{"formula": "AcPuO5H", "sg": "C2/c", "xc": "r2SCAN shifted to the HSE06 gap", "calculated onset above band gap [eV]": 0.14, "onset of direct absorption at 10 per μm [eV]": 2.89, "direct absorption at 589 nm [per μm]": 0.00, "efficiency of an ideal solar cell 0.5 μm thick by direct absorption [%]": 6.9}
{"formula": "orthorhombic AgBi2SbS5", "sg": "Cmc21, No. 36", "xc": "r2SCAN+rVV10 shifted to the HSE06 gap", "calculated onset above band gap [eV]": 0.11, "onset of direct absorption at 10 per μm [eV]": 2.20, "direct absorption at 589 nm [per μm]": 8.3, "efficiency of an ideal solar cell 0.5 μm thick by direct absorption [%]": 28.3}
{"formula": "orthorhombic NbP2O7 (niobium(IV) pyrophosphate)", "sg": "Pca21, No. 29", "xc": "r2SCAN shifted to the HSE06 gap", "calculated onset above band gap [eV]": 0.10, "onset of direct absorption at 10 per μm [eV]": 1.94, "direct absorption at 589 nm [per μm]": 21, "efficiency of an ideal solar cell 0.5 μm thick by direct absorption [%]": 18.3}
{"formula": "Cs2CrSe2S", "sg": "C2/c", "xc": "r2SCAN+rVV10 shifted to the HSE06 gap", "calculated onset above band gap [eV]": 0.04, "onset of direct absorption at 10 per μm [eV]": 1.89, "direct absorption at 589 nm [per μm]": 8.0, "efficiency of an ideal solar cell 0.5 μm thick by direct absorption [%]": 25.3}
{"formula": "ThCN", "sg": "C2/m", "xc": "r2SCAN shifted to the HSE06 gap", "calculated onset above band gap [eV]": 0.70, "onset of direct absorption at 10 per μm [eV]": 3.93, "direct absorption at 589 nm [per μm]": 0.00, "efficiency of an ideal solar cell 0.5 μm thick by direct absorption [%]": 3.0}
{"formula": "hexagonal LuNbN2", "sg": "P63/mmc, No. 194", "xc": "r2SCAN shifted to the HSE06 gap", "calculated onset above band gap [eV]": 0.07, "onset of direct absorption at 10 per μm [eV]": 1.97, "direct absorption at 589 nm [per μm]": 24, "efficiency of an ideal solar cell 0.5 μm thick by direct absorption [%]": 21.2}
{"formula": "monoclinic RaSe2", "sg": "C2/c, No. 15", "xc": "r2SCAN+rVV10 shifted to the HSE06 gap", "calculated onset above band gap [eV]": 0.25, "onset of direct absorption at 10 per μm [eV]": 2.27, "direct absorption at 589 nm [per μm]": 1.7, "efficiency of an ideal solar cell 0.5 μm thick by direct absorption [%]": 19.1}
{"formula": "orthorhombic C8H14I2N2", "sg": "Cmce, No. 64", "xc": "r2SCAN+rVV10 shifted to the HSE06 gap", "calculated onset above band gap [eV]": 0.03, "onset of direct absorption at 10 per μm [eV]": 2.37, "direct absorption at 589 nm [per μm]": 0.99, "efficiency of an ideal solar cell 0.5 μm thick by direct absorption [%]": 21.6}